| compound | system | functional | remark | result |
|---|---|---|---|---|
| a-ZrSiO₄ | Hf-for-Zr substitution, site-averaged | hybrid DFT (HSE06) | this method missed its lab check; a learned potential made the glass | ε_vert(+1→0) − E_VBM 2.43 eV; E_CBM − ε_vert(+1→0) 3.13 eV |
| a-Ta₂O₅ | Eu-for-Ta substitution, site-averaged | hybrid DFT (HSE06) | this method missed its lab check; a learned potential made the glass | ε_vert(0→-1) − E_VBM 4.54 eV; E_CBM − ε_vert(0→-1) 0.35 eV; ε_vert(-2→-3) − E_VBM 4.88 eV; E_CBM − ε_vert(-2→-3) 0.01 eV; ε_vert(-3→-2) − E_VBM 2.99 eV; E_CBM − ε_vert(-3→-2) 1.89 eV |
| a-ZrO₂ | interstitial C, site-averaged | hybrid DFT (HSE06) | this method missed its lab check; a learned potential made the glass; only 1 of 6 sites gave a value | ε_vert(+4→+3) − E_VBM 4.57 eV; E_CBM − ε_vert(+4→+3) 0.67 eV |
| a-Si₂N₂O | Se-for-N substitution, site-averaged | hybrid DFT (HSE06) | this method missed its lab check in oxides; a learned potential made the glass | ε_vert(0→-1) − E_VBM 3.25 eV; E_CBM − ε_vert(0→-1) 1.33 eV |
| amorphous HfO2 | interstitial Ag, mean over sites | hybrid DFT (HSE06) | this method missed its lab check; a learned potential made the glass | ε_vert(0→-1) − E_VBM 5.14 eV; E_CBM − ε_vert(0→-1) 0.48 eV; ε_vert(-1→0) − E_VBM 2.84 eV; E_CBM − ε_vert(-1→0) 2.77 eV |
| amorphous TiO2 | Y on Ti's site, mean over sites | hybrid DFT (HSE06) | this method missed its lab check; a learned potential made the glass | ε_vert(0→-1) − E_VBM 2.80 eV; E_CBM − ε_vert(0→-1) 1.44 eV |
| a-Al₂HfO₅ | Si-for-O substitution, site-averaged | hybrid DFT (HSE06) | this method missed its lab check; a learned potential made the glass; only 1 of 6 sites gave a value | ε_vert(0→-1) − E_VBM 5.93 eV; E_CBM − ε_vert(0→-1) -0.39 eV |
| a-HfSiO₄ | interstitial B, site-averaged | hybrid DFT (HSE06) | this method missed its lab check; a learned potential made the glass; only 2 of 6 sites gave a value | ε_vert(+2→+1) − E_VBM 4.60 eV; E_CBM − ε_vert(+2→+1) 1.26 eV |
| a-AlN | As-for-Al substitution, site-averaged | hybrid DFT (HSE06) | this method missed its lab check in oxides; a learned potential made the glass | ε_vert(+1→0) − E_VBM 2.37 eV; E_CBM − ε_vert(+1→0) 1.14 eV; ε_vert(-1→0) − E_VBM 1.57 eV; E_CBM − ε_vert(-1→0) 1.94 eV |
| a-GeO₂ | Ta-for-Ge substitution, site-averaged | hybrid DFT (HSE06) | this method missed its lab check; a learned potential made the glass; only 2 of 6 sites gave a value | ε_vert(0→+1) − E_VBM 3.65 eV; E_CBM − ε_vert(0→+1) 1.65 eV; ε_vert(-1→0) − E_VBM 1.76 eV; E_CBM − ε_vert(-1→0) 3.54 eV |
| a-Hf₂Si₂N₂O₅ | Ti-for-Hf substitution, site-averaged | hybrid DFT (HSE06) | this method missed its lab check in oxides; a learned potential made the glass | ε_vert(-2→-1) − E_VBM 2.72 eV; E_CBM − ε_vert(-2→-1) 1.74 eV |
| a-SiO₂ | Co-for-Si substitution, site-averaged | hybrid DFT (HSE06) | this method missed its lab check; a learned potential made the glass; HSE06 spreads holes too much in silica | ε_vert(-1→-2) − E_VBM 6.85 eV; E_CBM − ε_vert(-1→-2) 0.64 eV; ε_vert(-2→-1) − E_VBM 4.47 eV; E_CBM − ε_vert(-2→-1) 3.02 eV |
| a-CaMgSi₂O₆ | Cu-for-Mg substitution, site-averaged | hybrid DFT (HSE06) | this method missed its lab check; a learned potential made the glass; HSE06 spreads holes too much in silica | ε_vert(+1→0) − E_VBM 1.45 eV; E_CBM − ε_vert(+1→0) 4.25 eV; ε_vert(0→-1) − E_VBM 4.73 eV; E_CBM − ε_vert(0→-1) 1.00 eV; ε_vert(-1→0) − E_VBM 1.45 eV; E_CBM − ε_vert(-1→0) 4.28 eV |
| a-Al₂MgO₄ | vacancy on the O site, site-averaged | hybrid DFT (HSE06) | this method missed its lab check; a learned potential made the glass; only 3 of 6 sites gave a value; often inside a band | ε_vert(-1→-2) − E_VBM 6.29 eV; E_CBM − ε_vert(-1→-2) -1.04 eV |
| amorphous Al3O3N | interstitial F, mean over sites | hybrid DFT (HSE06) | this method missed its lab check in oxides; a learned potential made the glass; only 1 of 6 sites gave a value | ε_vert(-1→0) − E_VBM 0.27 eV; E_CBM − ε_vert(-1→0) 4.25 eV |
| a-La₂O₃ | interstitial Au, site-averaged | hybrid DFT (HSE06) | this method missed its lab check; a learned potential made the glass; only 2 of 4 sites gave a value | ε_vert(+1→+2) − E_VBM -0.04 eV; E_CBM − ε_vert(+1→+2) 4.86 eV |
| a-WO₃ | O self-interstitial, site-averaged | hybrid DFT (HSE06) | this method missed its lab check; a learned potential made the glass | ε_vert(0→+1) − E_VBM 0.26 eV; E_CBM − ε_vert(0→+1) 3.55 eV; ε_vert(-1→-2) − E_VBM 3.57 eV; E_CBM − ε_vert(-1→-2) 0.20 eV |
| a-Ga₂O₃ | P-for-Ga substitution, site-averaged | hybrid DFT (HSE06) | this method missed its lab check; a learned potential made the glass; only 1 of 6 sites gave a value | ε_vert(+1→0) − E_VBM 3.97 eV; E_CBM − ε_vert(+1→0) -0.11 eV |
| amorphous Y2O3 | Pd on Y's site, mean over sites | hybrid DFT (HSE06) | this method missed its lab check; a learned potential made the glass; often inside a band | ε_vert(-2→-3) − E_VBM 5.33 eV; E_CBM − ε_vert(-2→-3) -0.13 eV |
| a-La₂Hf₂O₇ | N-for-O substitution, site-averaged | hybrid DFT (HSE06) | this method missed its lab check; a learned potential made the glass | ε_vert(0→+1) − E_VBM 0.32 eV; E_CBM − ε_vert(0→+1) 5.02 eV; ε_vert(0→-1) − E_VBM 3.46 eV; E_CBM − ε_vert(0→-1) 1.88 eV; ε_vert(-1→0) − E_VBM 0.92 eV; E_CBM − ε_vert(-1→0) 4.41 eV |
| a-Zr₂Al₂O₇ | P-for-O substitution, site-averaged | hybrid DFT (HSE06) | this method missed its lab check; a learned potential made the glass; only 2 of 6 sites gave a value | ε_vert(+1→0) − E_VBM 5.01 eV; E_CBM − ε_vert(+1→0) 0.34 eV |